Calculated properties

1. Na2In2GeSe6 (Cc): r²SCAN+rVV10 bulk modulus 22 GPa
2. CuMn2O6 (P-31m): r²SCAN+U theoretical insulating-spin bandgap 2.96 eV
3. Rb2CaHgBr6 (P21/c): r²SCAN+rVV10 absolute value of eQV_zz/h at the calcium nucleus 0.396 MHz, frequency of the uppermost Ca NQR line 0.079 MHz
4. C8H3F2NO (P212121): r²SCAN+rVV10 shifted to the HSE06 gap long-wavelength refractive index 1.79, ε_∞ 3.21, index of refraction at 589 nm 1.85, birefringence in the long-wavelength limit 0.333, birefringence at 589 nm 0.376, Abbe number (ν_d) 18